{"compound": "monoclinic ZrNbO₄", "space_group": "C2/m, no. 12", "method": "r2SCAN+D3(BJ)", "unit cell volume (Z = 4) [Å³]": 334.2}
{"compound": "monoclinic CsPrP₄O₁₂", "space_group": "P2₁/c, no. 14", "method": "r2SCAN0", "cell volume V [Å³]": 1030, "number of atoms in the cell": 72}